Computed values

Formula & Symmetry & Functional & min. optical phonon freq. at Γ (imag. as negative) [1/cm] \\
\hline
Mg$_{2}$Pd$_{2}$Sn & Immm & PBEsol & 50.24 \\